monoclinic Mg₂ScNbO₆ (#12) by r2SCAN meta-GGA → unit cell volume (20 atoms) 223.1 Å³
Ba4SrCaO6 (C2/m) by rigid-ion Morse (force field) → unit cell volume (24 atoms) 452.2 Å³
HfMn4Zn (F-43m) by SOGGA → unit cell volume (Z = 4) 299.0 Å³
rock salt ZrC (#225) by MS2 → volume of the conventional unit cell (Z = 4) 103.3 Å³, volume per atom 12.91 Å³
triclinic InHfPSe₆ (#1) by r2SCAN+rVV10 → unit cell volume (Z = 2) 463.5 Å³
orthorhombic Lu₂YN₃ (#71) by r2SCAN meta-GGA → volume of the unit cell 165.0 Å³, number of formula units Z 2
trigonal BiTeBr (#156) by DFT (PBE) → volume of the conventional unit cell 118.2 Å³, number of atoms in the cell 3
trigonal W₂Se₃Te (#156) by r2SCAN+D3(BJ) → volume of the unit cell 130.0 Å³, number of atoms in the cell 6
Bi4Sb2S3 (P-3m1) by r2SCAN+rVV10 → cell volume 256.3 Å³, number of atoms in the cell 9, volume per atom 28.48 Å³
trigonal CaNi₂LiZn₂ (#164) by MACE-MPA-0 (machine-learned potential) → unit-cell volume 100.4 Å³, number of formula units Z 1, volume per atom 16.73 Å³
Mg2TiO4 (Imma) by r2SCAN meta-GGA → cell volume V (Z = 8) 598.6 Å³
monoclinic RbSc₅Te₈ (#12) by r2SCAN+rVV10 → cell volume V (28 atoms) 878.6 Å³
hexagonal GdPd₂In₃ (#191) by r2SCAN meta-GGA → unit-cell volume 128.5 Å³, number of formula units Z 1
rhombohedral RbIF₂ (#166) by r2SCAN meta-GGA → cell volume (hexagonal axes) 345.5 Å³, number of atoms in the cell 12
hexagonal ZrCo₆Ge₆ (#191) by DFT (PBE) → unit cell volume (13 atoms) 173.0 Å³
tetragonal CuNiO₂ (#123) by r2SCAN+U → unit cell volume (4 atoms) 36.64 Å³
orthorhombic V₅Ni₂Si (#25) by r2SCAN meta-GGA → cell volume V 97.76 Å³, number of formula units Z 1
Hf6Pd16Ga7 (Fm-3m) by r2SCAN meta-GGA → unit-cell volume 1854 Å³, number of atoms in the cell 116
trigonal Sr₄TaP (#164) by r2SCAN meta-GGA → volume of the unit cell 3440 Å³, number of atoms in the cell 78
KBe3VF9 (P-6c2) by r2SCAN+U → unit-cell volume 369.6 Å³, number of formula units Z 2, volume per atom 13.20 Å³
monoclinic Zr₃Pt₂Ni (#11) by HSE06 hybrid DFT → volume of the conventional unit cell (Z = 2) 218.3 Å³, volume per atom 18.19 Å³
monoclinic Sn₂Ge₃Se₂Te₃ (#8) by SevenNet-l3i5 (machine-learned potential) → cell volume V 573.7 Å³, number of atoms in the cell 20, volume per atom 28.68 Å³
orthorhombic Zn₂Hg₂S₃Te (#47) by r2SCAN meta-GGA → unit cell volume 167.0 Å³, number of formula units Z 1
GaAl3As4 (P-43m) by r2SCAN meta-GGA → unit cell volume 182.9 Å³, number of formula units Z 1